DFT results

[r²SCAN+U+rVV10] Br2C4FeO4 (space group C2, No. 5): unit cell volume = 801.7 Å³, number of formula units Z = 4
[LC-ωPBE] KMg4Sb3 (space group P4/mmm, No. 123): unit cell volume (8 atoms) = 239.9 Å³
[r2SCAN] RuTm3Zn2 (space group P-3m1, No. 164): unit cell volume (6 atoms) = 120.6 Å³, volume per atom = 20.10 Å³
[PET-OMAD-S (machine-learned potential)] AlMo2Ti (space group P4/mmm, No. 123): unit cell volume (4 atoms) = 61.26 Å³
[PBE] AsLi2O6Ta (space group R-3, No. 148): unit cell volume (hexagonal axes) = 295.9 Å³, number of atoms in the cell = 30, volume per atom = 9.863 Å³
[optB88-vdW] AlAuMg (space group F-43m, No. 216): unit cell volume (Z = 4) = 241.2 Å³
[r2SCAN] kesterite Cu2S4SiZn (space group I-4, No. 82): unit cell volume = 286.5 Å³, number of atoms in the cell = 16, volume per atom = 17.90 Å³
[r2SCAN] KRbLaYS4 (space group P2/m): unit cell volume (Z = 1) = 228.1 Å³